Calculated properties

[r2SCAN] tetragonal InAu₂Ca₅ (space group No. 140): conventional cell volume (32 atoms) = 939.2 Å³
[HSE06] rhombohedral Cd₃TeO₆ (cadmium orthotellurate) (space group No. 148): cell volume V (hexagonal axes, Z = 6) = 813.6 Å³
[PBEsol] orthorhombic Pt₂GeSn (space group No. 43): volume of the unit cell = 1175 Å³, number of formula units Z = 16, volume per atom = 18.36 Å³
[r2SCAN] rhombohedral Ga₃La₄ (space group No. 148): volume of the unit cell (hexagonal axes, Z = 6) = 1175 Å³
[r2SCAN] tetragonal WSe₂ (tungsten diselenide) (space group No. 136): conventional cell volume = 128.7 Å³, number of formula units Z = 2
[r²SCAN+rVV10] Cu2VS2 (space group P-1): volume of the unit cell (40 atoms) = 601.2 Å³, volume per atom = 15.03 Å³
[MACE-MPA-0 (machine-learned potential)] Pb2IrO4 (space group I4/mmm): unit-cell volume = 203.3 Å³, number of formula units Z = 2, volume per atom = 14.52 Å³
[r2SCAN] pyrochlore scandium pyrogermanate: cell volume V = 892.3 Å³, number of atoms in the cell = 88
[r2SCAN] Co2Ir (space group Cmcm): cell volume V (Z = 4) = 145.3 Å³
[PET-OMat-S+D3(BJ) (machine-learned potential)] rutile SnO2 (space group P42/mnm): cell volume (Z = 2) = 74.52 Å³
[PET-OMAD-S (machine-learned potential)] L21 SnRu₂Zr: unit cell volume = 261.1 Å³, number of atoms in the cell = 16, volume per atom = 16.32 Å³
[PET-OMat-S (machine-learned potential)] tetragonal NiFe₂Co₂ (space group No. 107): unit cell volume = 112.0 Å³, number of formula units Z = 2
[r²SCAN0] vulcanite copper monotelluride (space group No. 59): cell volume V = 93.88 Å³, number of formula units Z = 2
[PET-OMAD-S (machine-learned potential)] hexagonal Si₃Sb₄ (space group No. 176): conventional cell volume = 436.9 Å³, number of formula units Z = 2
[r²SCAN+D3(BJ)] 1T-PtSe2 (space group P-3m1): cell volume V = 62.66 Å³, number of atoms in the cell = 3, volume per atom = 20.89 Å³
[r2SCAN] monoclinic Sn₂BeN₂ (space group No. 6): unit cell volume (80 atoms) = 1144 Å³
[r2SCAN] tetragonal ordered Mg₀.₂Zn₀.₈S₀.₆Se₀.₄ (space group No. 119): volume of the conventional unit cell (20 atoms) = 427.4 Å³
[HSE06+D3] MgTe (space group P4/nmm): unit cell volume (Z = 2) = 125.0 Å³, volume per atom = 31.24 Å³
[r2SCAN] orthorhombic GaIn₃NAs₃ (space group No. 25): cell volume V = 186.7 Å³, number of atoms in the cell = 8
[PBEsol] monoclinic Nb₂Ta₃C₅ (space group No. 12): conventional cell volume = 219.2 Å³, number of formula units Z = 2
[mBEEF] cubic AlPdIrZr (space group No. 216): conventional cell volume (16 atoms) = 254.0 Å³
[SevenNet-l3i5 (machine-learned potential)] hexagonal Cu₅Mg (space group No. 189): unit cell volume (6 atoms) = 76.64 Å³
[r2SCAN] cubic PuScRa₂O₆ (space group No. 225): volume of the unit cell = 626.4 Å³, number of atoms in the cell = 40
[PET-OMATPES (a learned potential that was trained on r²SCAN), at its own relaxed structure and not DFT's] MgZn2-type Fe₂Sc: unit-cell volume (12 atoms) = 175.4 Å³, volume per atom = 14.62 Å³